IrPdZn4 (C2/m) was studied in r²SCAN, where its zz component of the Pd electric-field-gradient tensor in its principal axis system equals -4.75 ×10²¹ V/m², its EFG asymmetry (Pd) equals 0.60, its magnitude of the Pd quadrupole coupling constant equals 75.9 MHz and its frequency of the uppermost Pd NQR line equals 21.4 MHz.

Within r²SCAN, Mg<sub>2</sub>SnS (R-3m) is found to have a zz component of the S electric-field-gradient tensor in its principal axis system of 1.74 ×10²¹ V/m², an EFG asymmetry (S) of 0.00, a magnitude of the S quadrupole coupling constant of 2.92 MHz and a frequency of the uppermost S NQR line of 1.46 MHz.

Within r²SCAN, YSc3O6 (Ia-3) is found to have a zz component of the Y electric-field-gradient tensor in its principal axis system of 13.1 ×10²¹ V/m², an EFG asymmetry (Y) of 0.00, a zz component of the Sc electric-field-gradient tensor in its principal axis system of -1.83 ×10²¹ V/m², an EFG asymmetry (Sc) of 0.40, a magnitude of the Sc quadrupole coupling constant of 9.73 MHz and a frequency of the uppermost Sc NQR line of 2.05 MHz.

Within r²SCAN, YAgIn (P-62m) is found to have a zz component of the Y electric-field-gradient tensor in its principal axis system of -2.77 ×10²¹ V/m², an EFG asymmetry (Y) of 0.51, a zz component of the In electric-field-gradient tensor in its principal axis system of -7.37 ×10²¹ V/m², an EFG asymmetry (In) of 0.12, a magnitude of the In quadrupole coupling constant of 138 MHz and a frequency of the uppermost In NQR line of 22.9 MHz.

LiInSnCl<sub>6</sub> (P-31c) was studied in r²SCAN+rVV10, where its zz component of the Li electric-field-gradient tensor in its principal axis system equals -0.005 ×10²¹ V/m², its EFG asymmetry (Li) equals 0.00, its magnitude of the Li quadrupole coupling constant equals 0.0052 MHz, its frequency of the uppermost Li NQR line equals 0.0026 MHz, its zz component of the In electric-field-gradient tensor in its principal axis system equals 0.50 ×10²¹ V/m² and its EFG asymmetry (In) equals 0.00.

Within r²SCAN, LaZrTaN<sub>3</sub> (P2<sub>1</sub>/m) is found to have a zz component of the La electric-field-gradient tensor in its principal axis system of -9.99 ×10²¹ V/m², an EFG asymmetry (La) of 0.29, a magnitude of the La quadrupole coupling constant of 49.7 MHz, a frequency of the uppermost La NQR line of 10.6 MHz, a zz component of the Zr electric-field-gradient tensor in its principal axis system of -3.93 ×10²¹ V/m² and an EFG asymmetry (Zr) of 0.91.

Y<sub>4</sub>C<sub>2</sub>BiS (P-6m2) was studied in r²SCAN, where its zz component of the S electric-field-gradient tensor in its principal axis system equals 1.64 ×10²¹ V/m², its EFG asymmetry (S) equals 0.00, its magnitude of the S quadrupole coupling constant equals 2.75 MHz and its frequency of the uppermost S NQR line equals 1.37 MHz.

Au4SiSb (P-1) was studied in r²SCAN, where its zz component of the Si electric-field-gradient tensor in its principal axis system equals 2.14 ×10²¹ V/m², its EFG asymmetry (Si) equals 0.84, its zz component of the Sb electric-field-gradient tensor in its principal axis system equals 15.9 ×10²¹ V/m², its EFG asymmetry (Sb) equals 0.70, its magnitude of the Sb quadrupole coupling constant equals 208 MHz and its frequency of the uppermost Sb NQR line equals 57.9 MHz.

Ag6CrF12 (R-3) was studied in r²SCAN, where its zz component of the Ag electric-field-gradient tensor in its principal axis system equals 4.38 ×10²¹ V/m², its EFG asymmetry (Ag) equals 0.39, its zz component of the Cr electric-field-gradient tensor in its principal axis system equals 0.35 ×10²¹ V/m², its EFG asymmetry (Cr) equals 0.00, its magnitude of the Cr quadrupole coupling constant equals 1.28 MHz and its frequency of the uppermost Cr NQR line equals 0.638 MHz.

Within r²SCAN, Ti<sub>4</sub>CSb<sub>2</sub>P (P-3m1) is found to have a zz component of the P electric-field-gradient tensor in its principal axis system of 0.30 ×10²¹ V/m² and an EFG asymmetry (P) of 0.00.

SrMgAu<sub>2</sub>Al (I-4m2) was studied in r²SCAN, where its zz component of the Sr electric-field-gradient tensor in its principal axis system equals 3.78 ×10²¹ V/m², its EFG asymmetry (Sr) equals 0.00, its magnitude of the Sr quadrupole coupling constant equals 27.9 MHz, its frequency of the uppermost Sr NQR line equals 4.65 MHz, its zz component of the Mg electric-field-gradient tensor in its principal axis system equals 0.47 ×10²¹ V/m² and its EFG asymmetry (Mg) equals 0.00.

Within r²SCAN, SiO<sub>2</sub> (C222<sub>1</sub>) is found to have a zz component of the Si electric-field-gradient tensor in its principal axis system of 0.33 ×10²¹ V/m² and an EFG asymmetry (Si) of 0.41.